orthorhombic Ta3Ce2O8Se2 (Pnnm) | DFT (r2SCAN) (remark: the magnetic order is undecided) | net magnetization 0.0 μB/atom
chalcopyrite lithium indium diselenide | hybrid DFT (HSE06) | net magnetization 0.0 μB/atom